{"compound": "amorphous Si71Li29 oxide", "method": "r2SCAN+rVV10", "remark": "a learned potential made the glass; this method failed its lab check; its conductivities tend to be low", "Allen–Feldman thermal conductivity κAF at 300 K [W/(m K)]": 1.00, "thermal diffusivity α at 300 K [mm²/s]": 0.500}
{"compound": "amorphous Se₀.₅₅As₀.₄₅", "method": "r2SCAN+rVV10", "remark": "a learned potential made the glass; this method failed its lab check; its conductivities tend to be low", "Allen–Feldman thermal conductivity κAF at 300 K [W/(m K)]": 0.154, "thermal diffusivity α at 300 K [mm²/s]": 0.113}
{"compound": "amorphous Ti₀.₅₃Ta₀.₃₆Al₀.₁₁O₂.₁₂", "method": "r2SCAN+rVV10", "remark": "a learned potential made the glass; this method failed its lab check; its conductivities tend to be low", "Allen–Feldman thermal conductivity κAF at 300 K [W/(m K)]": 0.849, "thermal diffusivity α at 300 K [mm²/s]": 0.358}
{"compound": "amorphous indium zinc tin oxide (Zn/(In+Zn+Sn) = 0.32, Sn/(In+Zn+Sn) = 0.29)", "method": "r2SCAN+rVV10", "remark": "a learned potential made the glass; this method failed its lab check; its conductivities tend to be low", "Allen–Feldman thermal conductivity κAF at 300 K [W/(m K)]": 0.796, "thermal diffusivity α at 300 K [mm²/s]": 0.313}
{"compound": "amorphous Si68Al18Ca14 oxynitride with 25% N", "method": "r2SCAN+rVV10", "remark": "a learned potential made the glass; this method failed its lab check; its conductivities tend to be low", "Allen–Feldman thermal conductivity κAF at 300 K [W/(m K)]": 1.04, "thermal diffusivity α at 300 K [mm²/s]": 0.511}